First-principles data

- ScRuGa (Imma): PBEsol formation energy per atom -0.6 eV/atom